DFT results

Calculations on electrons in Li2CeP2 (space group P-3m1) with r2SCAN + spin-orbit coupling (remark: The undoped crystal's own electrons and holes change the coefficient by 10 μV/K or more up to 10¹⁹ per cm³ at 600 K and up to 10²¹ at 900 K, and the second set's often at heavier doping and lower temperature too. Those values, of which some even have their sign reversed, hang on the gap, and on giving electrons and holes the same relaxation time. r2SCAN usually makes a gap too narrow. HSE06 gives these bands a gap of 1.36 eV; The electrons are so heavy that they may hop rather than move in bands, which the calculation assumes) yield a Seebeck coefficient at 900 K (doping 1e+18 per cm³) of 562 μV/K, a Seebeck coefficient at 900 K (doping 1e+19 per cm³) of 562 μV/K, a Seebeck coefficient at 900 K (doping 1e+20 per cm³) of 259 μV/K and a Seebeck coefficient at 900 K (doping 1e+21 per cm³) of -386 μV/K.
With HSE06 + spin-orbit coupling, we obtain for CB electrons in MgTe (space group R3m) a Seebeck coefficient at 900 K (doping 1e+18 per cm³) of -449 μV/K, a Seebeck coefficient at 900 K (doping 1e+19 per cm³) of -263 μV/K and a Seebeck coefficient at 900 K (doping 1e+20 per cm³) of -158 μV/K.
With HSE06 + spin-orbit coupling, we obtain for holes in Sb2Te2S (space group R-3m) a Seebeck coefficient at 900 K (doping 1e+18 per cm³) of 32 μV/K, a Seebeck coefficient at 900 K (doping 1e+19 per cm³) of 267 μV/K, a Seebeck coefficient at 900 K (doping 1e+20 per cm³) of 226 μV/K and a Seebeck coefficient at 900 K (doping 1e+21 per cm³) of 111 μV/K.
Calculations on hole-type charge carriers in CuAl3As2Se2 (space group P-4m2) with r2SCAN + spin-orbit coupling (remark: The undoped crystal's own electrons and holes change the coefficient by 10 μV/K or more up to 10¹⁸ per cm³ at 900 K, and the second set's often at heavier doping and lower temperature too. Those values hang on the gap, and on giving electrons and holes the same relaxation time. r2SCAN usually makes a gap too narrow. HSE06 gives these bands a gap of 1.97 eV) yield a Seebeck coefficient at 900 K (doping 1e+18 per cm³) of 749 μV/K, a Seebeck coefficient at 900 K (doping 1e+19 per cm³) of 563 μV/K, a Seebeck coefficient at 900 K (doping 1e+20 per cm³) of 366 μV/K and a Seebeck coefficient at 900 K (doping 1e+21 per cm³) of 175 μV/K.
Calculations on hole-type charge carriers in columbite-type ZnV2O6 with r2SCAN + spin-orbit coupling yield a Seebeck coefficient at 900 K (doping 1e+18 per cm³) of 865 μV/K, a Seebeck coefficient at 900 K (doping 1e+19 per cm³) of 667 μV/K, a Seebeck coefficient at 900 K (doping 1e+20 per cm³) of 468 μV/K and a Seebeck coefficient at 900 K (doping 1e+21 per cm³) of 269 μV/K.
Calculations on hole-type charge carriers in Ba3SrTa2O9 (space group P6_3/mmc) with HSE06 + spin-orbit coupling yield a Seebeck coefficient at 900 K (doping 1e+18 per cm³) of 781 μV/K, a Seebeck coefficient at 900 K (doping 1e+19 per cm³) of 583 μV/K, a Seebeck coefficient at 900 K (doping 1e+20 per cm³) of 385 μV/K and a Seebeck coefficient at 900 K (doping 1e+21 per cm³) of 196 μV/K.
Calculations on CB electrons in SrGa2Sb2O7 (space group R32) with r2SCAN + spin-orbit coupling yield a Seebeck coefficient at 900 K (doping 1e+18 per cm³) of -705 μV/K, a Seebeck coefficient at 900 K (doping 1e+19 per cm³) of -506 μV/K, a Seebeck coefficient at 900 K (doping 1e+20 per cm³) of -308 μV/K and a Seebeck coefficient at 900 K (doping 1e+21 per cm³) of -112 μV/K.
Calculations on hole-type charge carriers in AlSiSe (space group R-3m) with HSE06 + spin-orbit coupling yield a Seebeck coefficient at 900 K (doping 1e+18 per cm³) of 630 μV/K, a Seebeck coefficient at 900 K (doping 1e+19 per cm³) of 433 μV/K, a Seebeck coefficient at 900 K (doping 1e+20 per cm³) of 243 μV/K and a Seebeck coefficient at 900 K (doping 1e+21 per cm³) of 95 μV/K.
With HSE06 + spin-orbit coupling, we obtain for electrons in AuGeP (space group C2) a Seebeck coefficient at 900 K (doping 1e+18 per cm³) of -85 μV/K, a Seebeck coefficient at 900 K (doping 1e+19 per cm³) of -367 μV/K, a Seebeck coefficient at 900 K (doping 1e+20 per cm³) of -233 μV/K and a Seebeck coefficient at 900 K (doping 1e+21 per cm³) of -118 μV/K.
With r2SCAN + spin-orbit coupling, we obtain for hole-type charge carriers in y-Y2Si2O7 a Seebeck coefficient at 900 K (doping 1e+18 per cm³) of 807 μV/K, a Seebeck coefficient at 900 K (doping 1e+19 per cm³) of 608 μV/K, a Seebeck coefficient at 900 K (doping 1e+20 per cm³) of 410 μV/K and a Seebeck coefficient at 900 K (doping 1e+21 per cm³) of 218 μV/K.
Calculations on hole-type charge carriers in Sr3Al2Ge2 (space group Immm) with r2SCAN + spin-orbit coupling (remark: The undoped crystal's own electrons and holes change the coefficient by 10 μV/K or more up to 10²¹ per cm³ at 300 K, up to 10²¹ at 600 K and up to 10²¹ at 900 K, and the second set's often at heavier doping and lower temperature too. Those values, of which some even have their sign reversed, hang on the overlap, and on giving electrons and holes the same relaxation time. r2SCAN can close a real gap. HSE06 gives these bands no gap) yield a Seebeck coefficient at 900 K (doping 1e+18 per cm³) of -8 μV/K, a Seebeck coefficient at 900 K (doping 1e+19 per cm³) of -8 μV/K, a Seebeck coefficient at 900 K (doping 1e+20 per cm³) of -9 μV/K and a Seebeck coefficient at 900 K (doping 1e+21 per cm³) of -13 μV/K.
With HSE06 + spin-orbit coupling, we obtain for CB electrons in Bi3AsTe6 (space group R3m) a Seebeck coefficient at 900 K (doping 1e+20 per cm³) of -108 μV/K.
Calculations on hole-type charge carriers in CeHf3O8 (space group P1) with r2SCAN + spin-orbit coupling yield a Seebeck coefficient at 900 K (doping 1e+18 per cm³) of 827 μV/K, a Seebeck coefficient at 900 K (doping 1e+19 per cm³) of 629 μV/K, a Seebeck coefficient at 900 K (doping 1e+20 per cm³) of 431 μV/K and a Seebeck coefficient at 900 K (doping 1e+21 per cm³) of 240 μV/K.
Calculations on electrons in NaSr3NbO6 (space group R-3c) with r2SCAN + spin-orbit coupling yield a Seebeck coefficient at 900 K (doping 1e+18 per cm³) of -782 μV/K, a Seebeck coefficient at 900 K (doping 1e+19 per cm³) of -583 μV/K, a Seebeck coefficient at 900 K (doping 1e+20 per cm³) of -385 μV/K and a Seebeck coefficient at 900 K (doping 1e+21 per cm³) of -187 μV/K.
Calculations on hole-type charge carriers in Hg3BeTe4 (space group I-42m) with r2SCAN + spin-orbit coupling (remark: The undoped crystal's own electrons and holes change the coefficient by 10 μV/K or more up to 10¹⁹ per cm³ at 600 K and up to 10¹⁹ at 900 K, and the second set's often at heavier doping and lower temperature too. Those values, of which some even have their sign reversed, hang on the gap, and on giving electrons and holes the same relaxation time. r2SCAN usually makes a gap too narrow. HSE06 gives these bands a gap of 0.60 eV) yield a Seebeck coefficient at 900 K (doping 1e+18 per cm³) of -89 μV/K, a Seebeck coefficient at 900 K (doping 1e+19 per cm³) of 222 μV/K, a Seebeck coefficient at 900 K (doping 1e+20 per cm³) of 212 μV/K and a Seebeck coefficient at 900 K (doping 1e+21 per cm³) of 80 μV/K.
With HSE06 + spin-orbit coupling, we obtain for hole-type charge carriers in Ba2OBr2 (space group Ibam) a Seebeck coefficient at 900 K (doping 1e+18 per cm³) of 811 μV/K, a Seebeck coefficient at 900 K (doping 1e+19 per cm³) of 613 μV/K, a Seebeck coefficient at 900 K (doping 1e+20 per cm³) of 415 μV/K and a Seebeck coefficient at 900 K (doping 1e+21 per cm³) of 220 μV/K.
Calculations on electrons in Ba2MgTeO6 (space group Fm-3m) with r2SCAN + spin-orbit coupling yield a Seebeck coefficient at 900 K (doping 1e+18 per cm³) of -512 μV/K, a Seebeck coefficient at 900 K (doping 1e+19 per cm³) of -316 μV/K and a Seebeck coefficient at 900 K (doping 1e+20 per cm³) of -139 μV/K.
Calculations on hole-type charge carriers in Tl4O3 (space group P2_1/m) with HSE06 + spin-orbit coupling yield a Seebeck coefficient at 900 K (doping 1e+18 per cm³) of 690 μV/K, a Seebeck coefficient at 900 K (doping 1e+19 per cm³) of 508 μV/K, a Seebeck coefficient at 900 K (doping 1e+20 per cm³) of 314 μV/K and a Seebeck coefficient at 900 K (doping 1e+21 per cm³) of 139 μV/K.
Calculations on electrons in RbCO2N5 (space group Cc) with r2SCAN + spin-orbit coupling (remark: The electrons are so heavy that they may hop rather than move in bands, which the calculation assumes) yield a Seebeck coefficient at 900 K (doping 1e+18 per cm³) of -825 μV/K, a Seebeck coefficient at 900 K (doping 1e+19 per cm³) of -626 μV/K, a Seebeck coefficient at 900 K (doping 1e+20 per cm³) of -428 μV/K and a Seebeck coefficient at 900 K (doping 1e+21 per cm³) of -224 μV/K.
Calculations on holes in Ba2Ge (space group Pnma) with HSE06 + spin-orbit coupling yield a Seebeck coefficient at 900 K (doping 1e+19 per cm³) of 146 μV/K, a Seebeck coefficient at 900 K (doping 1e+20 per cm³) of 234 μV/K and a Seebeck coefficient at 900 K (doping 1e+21 per cm³) of 124 μV/K.
With r2SCAN + spin-orbit coupling, we obtain for hole-type charge carriers in SrLa2Se4 (space group I-42d) a Seebeck coefficient at 900 K (doping 1e+18 per cm³) of 719 μV/K, a Seebeck coefficient at 900 K (doping 1e+19 per cm³) of 521 μV/K, a Seebeck coefficient at 900 K (doping 1e+20 per cm³) of 327 μV/K and a Seebeck coefficient at 900 K (doping 1e+21 per cm³) of 152 μV/K.
With HSE06 + spin-orbit coupling, we obtain for CB electrons in Si2Se (space group Cmcm) a Seebeck coefficient at 900 K (doping 1e+18 per cm³) of -107 μV/K, a Seebeck coefficient at 900 K (doping 1e+19 per cm³) of -311 μV/K, a Seebeck coefficient at 900 K (doping 1e+20 per cm³) of -171 μV/K and a Seebeck coefficient at 900 K (doping 1e+21 per cm³) of -79 μV/K.
With r2SCAN + spin-orbit coupling, we obtain for hole-type charge carriers in CsHSeO4 (space group P2_1/c) (remark: The holes are so heavy that they may hop rather than move in bands, which the calculation assumes) a Seebeck coefficient at 900 K (doping 1e+18 per cm³) of 856 μV/K, a Seebeck coefficient at 900 K (doping 1e+19 per cm³) of 657 μV/K, a Seebeck coefficient at 900 K (doping 1e+20 per cm³) of 459 μV/K and a Seebeck coefficient at 900 K (doping 1e+21 per cm³) of 259 μV/K.
With r2SCAN + spin-orbit coupling, we obtain for hole-type charge carriers in Ag4Bi3InS8 (space group R-3m) (remark: The undoped crystal's own electrons and holes change the coefficient by 10 μV/K or more up to 10²⁰ per cm³ at 300 K, up to 10²¹ at 600 K and up to 10²¹ at 900 K, and the second set's often at heavier doping and lower temperature too. Those values hang on the overlap, and on giving electrons and holes the same relaxation time. r2SCAN can close a real gap. HSE06 gives these bands a gap of 0.06 eV) a Seebeck coefficient at 900 K (doping 1e+18 per cm³) of 52 μV/K, a Seebeck coefficient at 900 K (doping 1e+19 per cm³) of 56 μV/K, a Seebeck coefficient at 900 K (doping 1e+20 per cm³) of 90 μV/K and a Seebeck coefficient at 900 K (doping 1e+21 per cm³) of 125 μV/K.
Calculations on hole-type charge carriers in NaSrAs (space group P-62m) with HSE06 + spin-orbit coupling yield a Seebeck coefficient at 900 K (doping 1e+18 per cm³) of 666 μV/K, a Seebeck coefficient at 900 K (doping 1e+19 per cm³) of 469 μV/K, a Seebeck coefficient at 900 K (doping 1e+20 per cm³) of 284 μV/K and a Seebeck coefficient at 900 K (doping 1e+21 per cm³) of 156 μV/K.
With r2SCAN + spin-orbit coupling, we obtain for CB electrons in SrLaAlO4 (space group I4mm) a Seebeck coefficient at 900 K (doping 1e+18 per cm³) of -593 μV/K, a Seebeck coefficient at 900 K (doping 1e+19 per cm³) of -396 μV/K, a Seebeck coefficient at 900 K (doping 1e+20 per cm³) of -207 μV/K and a Seebeck coefficient at 900 K (doping 1e+21 per cm³) of -69 μV/K.
With r2SCAN + spin-orbit coupling, we obtain for CB electrons in KSn(SO4)F (space group P-1) a Seebeck coefficient at 900 K (doping 1e+18 per cm³) of -758 μV/K, a Seebeck coefficient at 900 K (doping 1e+19 per cm³) of -560 μV/K, a Seebeck coefficient at 900 K (doping 1e+20 per cm³) of -363 μV/K and a Seebeck coefficient at 900 K (doping 1e+21 per cm³) of -172 μV/K.
Calculations on electrons in Sr4AsNTe (space group Cmcm) with HSE06 + spin-orbit coupling yield a Seebeck coefficient at 900 K (doping 1e+18 per cm³) of -510 μV/K, a Seebeck coefficient at 900 K (doping 1e+19 per cm³) of -317 μV/K and a Seebeck coefficient at 900 K (doping 1e+20 per cm³) of -140 μV/K.
With r2SCAN + spin-orbit coupling, we obtain for hole-type charge carriers in SrAg2SnSe2S2 (space group C2) (remark: The undoped crystal's own electrons and holes change the coefficient by 10 μV/K or more up to 10¹⁸ per cm³ at 600 K and up to 10¹⁹ at 900 K, and the second set's often at heavier doping and lower temperature too. Those values hang on the gap, and on giving electrons and holes the same relaxation time. r2SCAN usually makes a gap too narrow. HSE06 gives these bands a gap of 0.83 eV) a Seebeck coefficient at 900 K (doping 1e+18 per cm³) of 40 μV/K, a Seebeck coefficient at 900 K (doping 1e+19 per cm³) of 262 μV/K and a Seebeck coefficient at 900 K (doping 1e+20 per cm³) of 158 μV/K.
Calculations on CB electrons in KAlMo2O8 (space group P-3m1) with r2SCAN + spin-orbit coupling (remark: The electrons are so heavy that they may hop rather than move in bands, which the calculation assumes) yield a Seebeck coefficient at 900 K (doping 1e+18 per cm³) of -868 μV/K, a Seebeck coefficient at 900 K (doping 1e+19 per cm³) of -669 μV/K, a Seebeck coefficient at 900 K (doping 1e+20 per cm³) of -470 μV/K and a Seebeck coefficient at 900 K (doping 1e+21 per cm³) of -270 μV/K.
With r2SCAN + spin-orbit coupling, we obtain for CB electrons in Ba2BiAlO6 (space group Fm-3m) (remark: The undoped crystal's own electrons and holes change the coefficient by 10 μV/K or more up to 10¹⁸ per cm³ at 600 K and up to 10¹⁹ at 900 K, and the second set's often at heavier doping and lower temperature too. Those values hang on the gap, and on giving electrons and holes the same relaxation time. r2SCAN usually makes a gap too narrow. HSE06 gives these bands a gap of 1.24 eV) a Seebeck coefficient at 900 K (doping 1e+18 per cm³) of -126 μV/K, a Seebeck coefficient at 900 K (doping 1e+19 per cm³) of -134 μV/K and a Seebeck coefficient at 900 K (doping 1e+20 per cm³) of -81 μV/K.
Calculations on hole-type charge carriers in Sr2CaO3 (space group P-3m1) with HSE06 + spin-orbit coupling yield a Seebeck coefficient at 900 K (doping 1e+18 per cm³) of 850 μV/K, a Seebeck coefficient at 900 K (doping 1e+19 per cm³) of 652 μV/K, a Seebeck coefficient at 900 K (doping 1e+20 per cm³) of 454 μV/K and a Seebeck coefficient at 900 K (doping 1e+21 per cm³) of 263 μV/K.